Crystal & Symmetry & Theory & Result \\
\hline
YScSb2 & Pmmn & r²SCAN & volume of the conventional unit cell (8 atoms) 221.6 Å³ \\
ClCs₄I₃ & Pmmm & r2SCAN+rVV10 & volume of the conventional unit cell 350.9 Å³; number of formula units Z 1 \\
AuRh₃ & Pm3̄m & MACE-MPA-0 (machine-learned potential) & volume of the conventional unit cell 59.99 Å³; number of formula units Z 1; volume per atom 15.00 Å³ \\
α-Cs3Sb2Cl9 & P-3m1 & r2SCAN+rVV10 & volume of the conventional unit cell (14 atoms) 449.4 Å³ \\